Simulation summary

- tetragonal LuAu2In2 (space group I4/mmm): PBEsol (remark: without LO-TO splitting) highest zone-center phonon frequency 182 cm-1
- AsF3 (space group Pna21): r2SCAN+rVV10 bulk modulus 16 GPa